## cubic Cs<sub>2</sub>PbCl<sub>6</sub>(110) covered by cubic HfW<sub>2</sub>(110)
r2SCAN+rVV10 results
minimum interfacial distance: 2.31 Å
interface dipole Δ: -2.59 eV

## tetragonal ZrO<sub>2</sub>(001) covered by orthorhombic Nb<sub>2</sub>C(100)
r2SCAN+rVV10 results
minimum interfacial distance: 1.99 Å
interface dipole Δ: -0.72 eV

## cubic Na<sub>2</sub>O(110) covered by cubic ScPt<sub>3</sub>(110)
r2SCAN+rVV10 results
minimum interfacial distance: 1.99 Å
interface dipole Δ: 1.97 eV

## orthorhombic CaTiO<sub>3</sub>(100) covered by trigonal SiO<sub>2</sub>(10-10)
r2SCAN+rVV10 results
minimum interfacial distance: 1.60 Å

## hexagonal GaN(11-20) covered by hexagonal Tl(10-10)
r2SCAN+rVV10 results
minimum interfacial distance: 2.56 Å
interface dipole Δ: -0.921 eV

## I41md NbAs(001) on Ia-3 In2O3(100)
r2SCAN+rVV10 results
minimum interfacial distance: 1.86 Å

## hexagonal CrSi<sub>2</sub>(10-10) covered by cubic PbS(100)
r2SCAN+rVV10 results
minimum interfacial distance: 2.23 Å

## tetragonal AgAlSe<sub>2</sub>(101) covered by cubic TiN(100)
r2SCAN+rVV10 results
minimum interfacial distance: 1.92 Å
interface dipole Δ: -1.88 eV

## trigonal AlAsO<sub>4</sub>(0001) covered by hexagonal Re(0001)
r2SCAN+rVV10 results
minimum interfacial distance: 2.01 Å
interface dipole Δ: 0.184 eV

## rhombohedral GeSb<sub>2</sub>Te<sub>4</sub>(0001) covered by hexagonal BaAg<sub>5</sub>(10-10)
r2SCAN+rVV10 results
minimum interfacial distance: 2.72 Å

## cubic MgSe<sub>2</sub>(100) covered by hexagonal MoP(10-10)
r2SCAN+rVV10 results
minimum interfacial distance: 2.40 Å
interface dipole Δ: 0.79 eV

## tetragonal Bi<sub>2</sub>O<sub>2</sub>Te(103) covered by cubic Pb(110)
r2SCAN+rVV10 results
minimum interfacial distance: 2.51 Å

## orthorhombic ZrO<sub>2</sub>(100) covered by cubic YZn(100)
r2SCAN+rVV10 results
minimum interfacial distance: 2.24 Å
interface dipole Δ: -0.83 eV

## cubic IrP<sub>3</sub>(100) covered by cubic Au(100)
r2SCAN+rVV10 results
minimum interfacial distance: 2.34 Å
interface dipole Δ: -0.281 eV

## P63/mmc Ti2AlC(0001) on Amm2 BaTiO3(100)
r2SCAN+rVV10 results
minimum interfacial distance: 2.06 Å
interface dipole Δ: 0.660 eV

## rhombohedral BiAlO<sub>3</sub>(11-20) covered by cubic ErNiSb(110)
r2SCAN+rVV10 results
minimum interfacial distance: 2.02 Å

## tetragonal CuInTe<sub>2</sub>(001) covered by tetragonal BaTiO<sub>3</sub>(100)
r2SCAN+rVV10 results
minimum interfacial distance: 2.17 Å

## R-3m B13C2(0001) on Pmc21 InGaN2(010) [wurtzite (10-10)]
r2SCAN+rVV10 results
minimum interfacial distance: 1.47 Å

## monoclinic Y<sub>2</sub>SiO<sub>5</sub>(10-1) covered by rhombohedral PtCoO<sub>2</sub>(11-20)
r2SCAN+rVV10 results
minimum interfacial distance: 1.96 Å
interface dipole Δ: 0.0390 eV

## tetragonal SeO<sub>2</sub>(100) covered by tetragonal Sn(110)
r2SCAN+rVV10 results
minimum interfacial distance: 2.21 Å
interface dipole Δ: -1.47 eV

## P63/mmc Tc(10-10) on R-3m KNdS2(10-14)
r2SCAN+rVV10 results
minimum interfacial distance: 2.38 Å
interface dipole Δ: 1.74 eV

## Pm-3m NdCd(110) on P63/mmc BN(0001)
r2SCAN+rVV10 results
minimum interfacial distance: 2.91 Å
interface dipole Δ: 1.52 eV

## I41md NbAs(001) on Pnnm RuSb2(101)
r2SCAN+rVV10 results
minimum interfacial distance: 2.62 Å

## I4/mmm Pt2Si(100) on I4/mmm Ba2SnO4(001)
r2SCAN+rVV10 results
minimum interfacial distance: 1.65 Å
interface dipole Δ: 2.88 eV

## Fm-3m Au(111) on F-43m GaP(111)B
r2SCAN+rVV10 results
minimum interfacial distance: 2.37 Å
interface dipole Δ: -0.442 eV

## I41md TaAs(001) on Pbca ZnAs(100)
r2SCAN+rVV10 results
minimum interfacial distance: 2.52 Å
interface dipole Δ: -0.544 eV

## P6/mmm TiB2(10-12) on I4/mmm K2HgO2(001)
r2SCAN+rVV10 results
minimum interfacial distance: 1.88 Å
interface dipole Δ: 1.89 eV

## trigonal Te(10-10) covered by orthorhombic Ir<sub>2</sub>Si(010)
r2SCAN+rVV10 results
minimum interfacial distance: 2.61 Å
interface dipole Δ: 0.58 eV

## P6/mmm YSi2(11-20) on P-1 In4Sn3O12(001)
r2SCAN+rVV10 results
minimum interfacial distance: 1.68 Å
interface dipole Δ: -1.12 eV

## cubic Ge(100) covered by cubic Cu<sub>3</sub>NbSe<sub>4</sub>(100)
r2SCAN+rVV10 results
minimum interfacial distance: 2.42 Å

## Fd-3m Si(111) on P-6m2 InSe(0001)
r2SCAN+rVV10 results
minimum interfacial distance: 2.33 Å

## cubic NaBr(100) covered by tetragonal FePt(001)
r2SCAN+rVV10 results
minimum interfacial distance: 2.85 Å
interface dipole Δ: 1.08 eV